Sc2FeIn4Sn2 [I4/mmm] by MACE-MPA-0 (machine-learned potential) → lowest ω_opt(Γ) (< 0 if imaginary) 31.36 cm-1
triclinic AlInLi2SeS3 [P1] by DFT-r2SCAN → lowest ω_opt(Γ) (< 0 if imaginary) 89.82 cm-1
orthorhombic NiNbTi [Ima2] by SevenNet-0 (machine-learned potential) → lowest ω_opt(Γ) (< 0 if imaginary) 89.22 cm-1
cubic Zn3Al [Pm-3m], using the AlPd3 cell parameters by PET-OMat-S (machine-learned potential) → lowest ω_opt(Γ) (< 0 if imaginary) 114.5 cm-1
rhombohedral GeBiTe3 [R-3], +1.5% uniaxial strain parallel to [1-100] by PET-OMat-S+D3(BJ) (machine-learned potential) → lowest ω_opt(Γ) (< 0 if imaginary) 27.70 cm-1
ZrTi2SnS8 [P2/m] by rVV10 → lowest ω_opt(Γ) (< 0 if imaginary) -103.4 cm-1
rhombohedral Mn3Cd2SSe4 [R3m], using the Cd2Zn3SSe4 cell parameters by MACE-MPA-0 (machine-learned potential) → lowest ω_opt(Γ) (< 0 if imaginary) 18.20 cm-1
VMo [Fd-3m] by DFT (LDA) → lowest ω_opt(Γ) (< 0 if imaginary) 241.8 cm-1
monoclinic ZnSiPSb [Cc], -1.5% (001) biaxial strain by DFT-r2SCAN → lowest ω_opt(Γ) (< 0 if imaginary) 76.44 cm-1
orthorhombic Ca2PF [Pmmn], +1% (001) biaxial strain by PBEsol+D3 → lowest ω_opt(Γ) (< 0 if imaginary) 95.96 cm-1
rhombohedral PtSnTiS6 [R3], 8 GPa by PET-MAD-S 1.6+D3(BJ) (machine-learned potential) → lowest ω_opt(Γ) (< 0 if imaginary) 75.66 cm-1
tetragonal Ir2RhSc [P4/mmm] by DFT-PBEsol → lowest ω_opt(Γ) (< 0 if imaginary) 124.3 cm-1
orthorhombic Ga4PAsSb2 [Pmm2] by DFT-r2SCAN → lowest ω_opt(Γ) (< 0 if imaginary) 52.64 cm-1, average lattice thermal conductivity at 300 K 18.91 W/m-K, mean κ_lat of the monoisotopic crystal at T = 300 K 19.31 W/m-K
Ca2SCl2 [R-3m] by PET-OMat-S+D3(BJ) (machine-learned potential) → lowest ω_opt(Γ) (< 0 if imaginary) 91.77 cm-1, average lattice thermal conductivity at 300 K 5.604 W/m-K, basal-plane (⊥ c) lattice thermal conductivity at T = 300 K 7.663 W/m-K, c-axis lattice thermal conductivity at 300 K 1.484 W/m-K, mean κ_lat of the monoisotopic crystal at T = 300 K 5.721 W/m-K
rhombohedral CoV3Hf2 [R-3m], +1% uniaxial strain parallel to [11-20] by DFT-r2SCAN → lowest ω_opt(Γ) (< 0 if imaginary) 99.04 cm-1
rhombohedral BiRb2CsF6 [R3], +0.5% (0001) biaxial strain by DFT-r2SCAN → lowest ω_opt(Γ) (< 0 if imaginary) 62.31 cm-1, ε_∞ (isotropic average) 2.176, mean long-wavelength refractive index 1.475, optical anisotropy Δn (n_e − n_o) -0.017